Simulation summary

Formula; Symmetry; System; Theory; Remark; Result
VCrTe4; C2/m; -; r2SCAN+rVV10; -; "electron occupation of the 5p subshell per tellurium atom 4.3; centroid of the occupied Te 5p PDOS (E_F = 0) -2.58 eV"
Zr2WPd; P4/mmm; -; r²SCAN; -; "rigidity modulus 52.9 GPa; elastic modulus 143 GPa; Poisson's ratio 0.35; ρ 10.5 g cm⁻³; inverse volume compressibility 156 GPa; A^U 0.03"
AlSr3P3; Cmce; -; HSE; -; "calculated min. direct gap 1.79 eV; calculated fundamental gap including spin–orbit effects 1.79 eV"
C12H8F2OS; P-1; -; r2SCAN+rVV10 shifted to the HSE06 gap; -; "E_onset (direct absorption, α = 1/μm) 3.86 eV; calculated absorption onset energy minus bandgap 0.09 eV; E_onset (direct absorption, α = 10/μm) 3.89 eV; α at 589 nm (direct transitions only) 0.00 per μm; photovoltaic efficiency limit of a 0.5 μm film from direct optical transitions 0.2 %"
Be5Ni4Co; R-3m; -; r²SCAN; -; average volume per atom 8.6 Å³ per atom
Al3CuAs2Se2; P-4m2; aluminum vacancy (VAl), 1d position, fractional coordinates 0, 0, 0.5, optimal growth conditions for forming this defect; r2SCAN with HSE06 band edges; -; formation energy with the Fermi level at midgap 2.41 eV
GaInO3; R-3; conduction-band electrons; HSE06 + SOC; -; "largest ratio of power factor to scattering time at 300 K 2.0 ×10¹⁰ W/(m K² s); largest ratio of power factor to scattering time at 600 K 5.5 ×10¹⁰ W/(m K² s); largest ratio of power factor to scattering time at 900 K 9.9 ×10¹⁰ W/(m K² s)"
KSrGeNbO6; P4/nmm; -; r²SCAN; -; bulk modulus B 193 GPa
Al4Pt2V; R-3m; +2% [1-100] uniaxial strain; GGA-PBEsol; "not the ground state; doubtful: the result may have an error that comes from the set-up or the analysis"; maximum spin magnetic moment on a single atom 1.991 Bohr magnetons
Ga3Nb2Zr3; P6_3/mcm; -; r²SCAN; -; "Im ε_inter at ħω = 3 eV 14; Im ε_inter at ħω = 5 eV 9.5"
C14H12Co3N2O12; P-1; -; r2SCAN+rVV10; -; "mean-field transition temperature T_MF 114 K; Weiss temperature -66 K; energy width of the spin-wave spectrum 24 meV; spin wave stiffness D 16 meV Å²; exchange stiffness 0.05 pJ/m"
MgCu3K2F12; R-3m; -; r²SCAN; -; "potassium electric field gradient (V_zz) -0.11 ×10²¹ V/m²; η of the EFG at K 0.90; K quadrupolar coupling constant C_Q (absolute value) 0.155 MHz; frequency of the uppermost K NQR line 0.087 MHz; copper electric field gradient (V_zz) -9.23 ×10²¹ V/m²; η of the EFG at Cu 0.20"
IrFeYSi2; I-4m2; -; r²SCAN; -; "lattice parameter a 4.019 angstrom; unit-cell edge length c 9.689 angstrom; ρ 8.342 g cm⁻³; mean nearest-neighbour (NN) spacing 2.483 angstrom; min. Y–1NN distance 3.103 angstrom; distance from yttrium to the furthest atom in its first coordination sphere 3.147 angstrom"
GeSi2S6; C2/c; absolute temperature 300 K; r²SCAN; -; "single-grain lattice thermal conductivity κ_l (a axis, 100 nm grain) 2.3 W/mK; phonon thermal conductivity in the b direction inside one 100 nm grain 2.1 W/mK; intragranular κ_lat along the c axis (grain size 100 nm) 1.8 W/mK"
Ti6Al2O; Fm-3m; on the lattice of Ti6In2O; GGA-PBEsol; -; bulk modulus B 110 GPa
Ta4Ag2O11; R-3c; electron self-trapping; r²SCAN; no self-trapped carrier was found; polaron binding energy 0.00 eV
AuNi2Y2; Cmmm; -; PET-OMat-S (machine-learned potential); -; bulk modulus B 90 GPa
Pd2TiSb; P4/mmm; -; r²SCAN; -; "rigidity modulus 50.5 GPa; elastic modulus 137 GPa; Poisson's ratio 0.35; ρ 9.53 g cm⁻³; inverse volume compressibility 155 GPa; A^U 0.57"
Zn4CdS5; P3m1; -; r²SCAN; -; bulk modulus B 73 GPa
beta-NaFeO2-type zinc germanium nitride; -; nitrogen on the zinc site (NZn); r2SCAN with HSE06 band edges; -; FWHM at 300 K of the luminescence from hole capture by a centre of charge 0 0.50 eV
Al4InNi5; P4/mmm; -; r²SCAN; -; "11 component of the elastic stiffness tensor in Voigt notation 216 GPa; 12 component of the elastic stiffness tensor in Voigt notation 141 GPa; 13 component of the elastic stiffness tensor in Voigt notation 142 GPa; 33 component of the elastic stiffness tensor in Voigt notation 215 GPa; 44 component of the elastic stiffness tensor in Voigt notation 108 GPa; 66 component of the elastic stiffness tensor in Voigt notation 115 GPa"
AgCo3Nb2; Ama2; neutral niobium on the silver site (NbAg), 36-site supercell; r²SCAN; -; "N(E) within ~0.4 eV of E_F 1.068 states/eV per atom; spin polarisation near the Fermi level -11.28 %; total spin moment m_s of the cell 21.01 Bohr magnetons; maximum spin magnetic moment on a single atom 1.493 Bohr magnetons"
CaGeSe2; P4/mmm; -; r2SCAN + SOC; -; r2SCAN band gap with spin-orbit coupling 0.53 eV
Bi2SrO4; C2/m; absolute temperature 300 K; r2SCAN+rVV10; -; "phononic part of the thermal conductivity for heat flow along the crystallographic a axis 0.92 W/mK; lattice thermal conductivity along the b axis 5.0 W/mK; lattice thermal conductivity along [001] 1.6 W/mK"
ScZr3F15; R-3c; -; r²SCAN; -; "rigidity modulus 54.0 GPa; elastic modulus 138 GPa; Poisson's ratio 0.27; ρ 4.29 g cm⁻³; inverse volume compressibility 99.3 GPa; A^U 3.0"
Sr2Cu2SeSF2; P4mm; -; r2SCAN shifted to the HSE06 gap; -; "static index of refraction (electronic only) 2.25; ε_∞ 5.08; refractive index n (λ = 589 nm) 2.38; Δn (long-wavelength limit) 0.125; 589 nm birefringence 0.178; E_onset (direct absorption, α = 1/μm) 2.71 eV"
AlZn2Sc; P4/mmm; -; r²SCAN; -; "scandium electric field gradient (V_zz) -0.16 ×10²¹ V/m²; η of the EFG at Sc 0.00; Sc quadrupolar coupling constant C_Q (absolute value) 0.829 MHz; frequency of the uppermost Sc NQR line 0.178 MHz; zinc electric field gradient (V_zz) 2.24 ×10²¹ V/m²; η of the EFG at Zn 0.61"
InZn4Rh5; P4/mmm; -; r²SCAN; -; "Rh–Zn nearest-neighbor distance 2.59 angstrom; Rh–In nearest-neighbor distance 2.73 angstrom"
Ga3Rh7; C2/m; -; r²SCAN; -; "mean Bader atomic volume of rhodium 15.2 Å³; mean Bader atomic volume of gallium 10.5 Å³"
Ni2RhSe6; C2/m; -; r2SCAN+rVV10; -; "electron occupation of the 3d subshell per nickel atom 8.6; centroid of the occupied Ni 3d PDOS (E_F = 0) -2.75 eV; electron occupation of the 4d subshell per rhodium atom 7.9; centroid of the occupied Rh 4d PDOS (E_F = 0) -2.72 eV; electron occupation of the 4p subshell per selenium atom 4.3; centroid of the occupied Se 4p PDOS (E_F = 0) -3.59 eV"
Ga2SbP; I-42d; -; r²SCAN; -; "calculated direct-gap volume deformation potential a_V -8.38 eV; inverse volume compressibility 68.2 GPa"
orthorhombic yttrium fluoride; Pnma; fluorine vacancy (VF), Wyckoff position 8d at (0.17, 0.56, 0.88); r2SCAN with HSE06 band edges; further charges may be stable; "zero-phonon line for hole capture in charge state 0 7.29 eV; Franck–Condon relaxation energy on hole trapping by the 0 charge state 1.80 eV; mean energy of the phonons coupled to hole capture by a centre of charge 0 42 meV; lower limit of the Huang-Rhys parameter for hole capture at q = 0 42.5; classical activation barrier to radiationless hole capture at a centre of charge 0 4.19 eV; photoluminescence peak energy for radiative recombination of a valence-band hole with the defect in charge state 0 5.49 eV"